DyYbHf (P312) / r²SCAN / unit cell volume: 1073 Å³ / number of formula units Z: 12
Ga<sub>2</sub>AlAs<sub>3</sub> (Imm2) / GFN1-xTB (tight binding) / unit cell volume (12 atoms): 278.6 Å³ / volume per atom: 23.22 Å³